Simulation summary

formula & symmetry & functional & result \\
\hline
RuNb38O39 & Pmmm & DFT (r2SCAN) & unit cell volume 971.9 Å³; number of formula units Z 1 \\
WPt$_{5}$ & P4/mmm & MACE-MPA-0 (machine-learned potential) & unit cell volume 94.27 Å³; number of formula units Z 1; volume per atom 15.71 Å³ \\
SrPb3O4 & Pm-3m & DFT (PBEsol) & unit cell volume 137.7 Å³; number of formula units Z 1 \\
GeI$_{3}$ & R-3 & rev-vdW-DF2 & unit cell volume (hexagonal axes, 24 atoms) 1018 Å³ \\